First-principles data

Al on Be's site in BeSnP2 in I-42d was studied in HSE06, where its (+1/0) defect level above the top of the valence band equals 1.61 eV and its (+1/0) defect level below the bottom of the conduction band equals 0.04 eV. In_Zn in Zn₃In₂Se₆ in R3, #146 was studied in r²SCAN+rVV10 with HSE06 band edges, where its (+1/0) defect level above the top of the valence band equals 1.86 eV and its (+1/0) defect level below the bottom of the conduction band equals 0.02 eV.